{"formula": "Cs2CuAsBr6", "sg": "P4/mmm", "xc": "DFT (PBEsol)", "unit cell volume [Å³]": 295.2, "number of atoms in the cell": 10, "volume per atom [Å³]": 29.52}
{"formula": "CdHg2ZnTeS3", "sg": "Amm2", "xc": "DFT (PBEsol)", "unit cell volume [Å³]": 411.1, "number of formula units Z": 2, "volume per atom [Å³]": 25.69}